## beta-Ga2O3 in C2/m, Al on Ga's site next to interstitial O
HSE06 hybrid DFT results
remark: shallow levels aren't counted
lowest stable charge state: -2 e

## monoclinic ZrO2 in P21/c, Ge on Zr's site next to a vacancy of Zr
HSE06 hybrid DFT results
remark: Ge_Zr–v_Zr(-6) may not be converged; shallow levels aren't counted
lowest stable charge state: -6 e

## cuprite (red copper oxide), Na-Cl pair (NaCu–ClO)
HSE06 hybrid DFT results
remark: Cl_O–Na_Cu(-1) has rearranged away from the named sites; shallow levels aren't counted
lowest stable charge state: -1 e

## zinc-blende boron monoarsenide, H-vacancy pair (H(i)–V(As))
HSE06 hybrid DFT results
remark: v_As–H_i(-1) can rearrange into a lower defect; v_As–H_i can rearrange into a lower defect; shallow levels aren't counted
lowest stable charge state: -1 e

## zinc-blende ZnS, Cl-Cl pair (ClS–ClS)
HSE06 hybrid DFT results
remark: the host may rearrange around Cl_S–Cl_S(0); shallow levels aren't counted
lowest stable charge state: 0 e

## wurtzite beryllium monoxide in #186, O monovacancy (VO)
HSE06 hybrid DFT results
remark: some electrons of v_O(-4) may be the host's own; v_O(-4) has rearranged away from the named sites; v_O(-4) may not be converged; the host may rearrange around v_O(-4); shallow levels aren't counted
lowest stable charge state: -4 e

## A-lanthanum sesquioxide, Zr-Ge pair (ZrLa–GeLa)
HSE06 hybrid DFT results
remark: shallow levels aren't counted
lowest stable charge state: -2 e

## monoclinic HfO2 in P21/c, Ba on Hf's site next to Ta on Hf's site
HSE06 hybrid DFT results
remark: shallow levels aren't counted
lowest stable charge state: -3 e

## BN in F-43m, vacancy of N next to interstitial H
HSE06 hybrid DFT results
remark: v_N–H_i(-1) can rearrange into a lower defect; v_N–H_i can rearrange into a lower defect; shallow levels aren't counted
lowest stable charge state: -1 e